Computed values

Within DFT (PBEsol), Sr3SiO5 in Pa-3 is found to have a total magnetic moment per formula unit of 0.00 μB.
InNbO4 in #13 was studied in DFT (r2SCAN), where its magnetic moment equals 0.00 μB per formula unit.
Within DFT-LDA, HfMnAuRh in #216 (remark: another spin order may be lower) is found to have a total magnetic moment of 4.27 μB per formula unit.
HgMn2GeO6 in #146 was studied in OFR2 (remark: another spin order may be lower), where its total magnetic moment per formula unit equals 2.0 μB.